With DFT-PBEsol, we obtain for the Ni2CoMn (100) surface (I4/mmm) (slab thickness = 5.2 Å) an electronic density of states near the Fermi level (within about 0.2 eV) of 1.357 states/eV per atom, an electron spin polarization in an energy window around EF of -23.15 % and a largest on-site spin moment of 3.640 Bohr magnetons.

Calculations on MoCoZn (I4mm) with DFT-r2SCAN yield an unscreened Drude plasma energy of 4.81 eV, a minimum unscreened plasma energy over polarizations of 2.52 eV, a lowest bulk plasmon energy of 16.90 eV, a solar-weighted absorptance of an optically thick sample of 41 %, a VLT (10 nm film) of 15 % and a hyperbolic bandwidth of 0.00 eV.